1. ordered Hf$_{0.5}$Zr$_{0.5}$O$_2$ in No. 7, pair made of Al substituting for Zr and Y substituting for Hf, ordered arrangement of the alloy atoms: hybrid DFT (HSE06) (remark: shallow levels aren't counted) lowest stable charge state -2 e